DFT results

Compound, Theory, Calculated band gap Eg of the bottom layer [eV], Calculated band gap Eg of the top layer [eV]
WSSe/hafnium diselenide bilayer, HSE06 with r²SCAN's spin-orbit shift, 1.13, 1.90